DFT results

With r²SCAN+U, we obtain for BiCrO3 [C2/c] a Bader partial charge averaged over Bi sites of 1.94 e, a Bader partial charge averaged over Cr sites of 1.88 e and a Bader partial charge averaged over O sites of -1.27 e.
Calculations on MgPtGa [P63/mmc] with r2SCAN meta-GGA yield a Bader partial charge averaged over Mg sites of 1.63 e, a Bader partial charge averaged over Pt sites of -1.86 e and a Bader partial charge averaged over Ga sites of 0.23 e.
With r2SCAN meta-GGA, we obtain for Ti2Fe5AlB2 [P4/mbm] a Bader partial charge averaged over Ti sites of 1.45 e, a Bader partial charge averaged over Fe sites of -0.59 e, a Bader partial charge averaged over Al sites of 1.63 e and a Bader partial charge averaged over B sites of -0.79 e.
With r2SCAN meta-GGA, we obtain for LaHf2CuP4 [Cmcm] a Bader partial charge averaged over La sites of 1.69 e, a Bader partial charge averaged over Hf sites of 1.94 e, a Bader partial charge averaged over Cu sites of 0.19 e and a Bader partial charge averaged over P sites of -1.44 e.
With r2SCAN meta-GGA, we obtain for TaCoAs [P-62m] a Bader partial charge averaged over Ta sites of 1.26 e, a Bader partial charge averaged over Co sites of -0.20 e and a Bader partial charge averaged over As sites of -1.06 e.
With r²SCAN+rVV10, we obtain for Cs2RbTlO3 [C2/m] a Bader partial charge averaged over Cs sites of 0.81 e, a Bader partial charge averaged over Rb sites of 0.82 e, a Bader partial charge averaged over Tl sites of 1.26 e and a Bader partial charge averaged over O sites of -1.23 e.
With r2SCAN meta-GGA, we obtain for Pd8Ga [I4/mmm] a Bader partial charge averaged over Pd sites of -0.10 e and a Bader partial charge averaged over Ga sites of 0.77 e.
With r2SCAN meta-GGA, we obtain for Hf5Al3C [P63/mcm] a Bader partial charge averaged over Hf sites of 1.15 e, a Bader partial charge averaged over Al sites of -1.23 e and a Bader partial charge averaged over C sites of -2.10 e.
With r2SCAN meta-GGA, we obtain for NaGdW2O8 [I-4] a Bader partial charge averaged over Na sites of 0.90 e, a Bader partial charge averaged over Gd sites of 2.29 e, a Bader partial charge averaged over W sites of 3.00 e and a Bader partial charge averaged over O sites of -1.15 e.
With r2SCAN meta-GGA, we obtain for La2CuAu [Amm2] a Bader partial charge averaged over La sites of 1.34 e, a Bader partial charge averaged over Cu sites of -1.07 e and a Bader partial charge averaged over Au sites of -1.62 e.
With r²SCAN+rVV10, we obtain for Cu2HgGeTeSe3 [Cm] a Bader partial charge averaged over Cu sites of 0.37 e, a Bader partial charge averaged over Hg sites of 0.34 e, a Bader partial charge averaged over Ge sites of 0.82 e, a Bader partial charge averaged over Te sites of -0.21 e and a Bader partial charge averaged over Se sites of -0.56 e.
Calculations on Mn2RuIr9 [P4/mmm] with r2SCAN meta-GGA yield a Bader partial charge averaged over Mn sites of 1.02 e, a Bader partial charge averaged over Ru sites of 0.42 e and a Bader partial charge averaged over Ir sites of -0.27 e.
With r²SCAN+U, we obtain for Na2Cr(CO3)(SO4) [P21/m] a Bader partial charge averaged over Na sites of 0.91 e, a Bader partial charge averaged over Cr sites of 1.50 e, a Bader partial charge averaged over C sites of 2.35 e, a Bader partial charge averaged over S sites of 4.07 e and a Bader partial charge averaged over O sites of -1.39 e.
With r2SCAN meta-GGA, we obtain for MnFe2Co3 [P4/mmm] a Bader partial charge averaged over Mn sites of 0.46 e, a Bader partial charge averaged over Fe sites of 0.27 e and a Bader partial charge averaged over Co sites of -0.33 e.
With r2SCAN meta-GGA, we obtain for Fe8Sn [I4/mmm] a Bader partial charge averaged over Fe sites of 0.01 e and a Bader partial charge averaged over Sn sites of -0.11 e.
With r²SCAN+rVV10, we obtain for CsPuCl14 [C2] a Bader partial charge averaged over Cs sites of 0.89 e, a Bader partial charge averaged over Pu sites of 2.28 e and a Bader partial charge averaged over Cl sites of -0.23 e.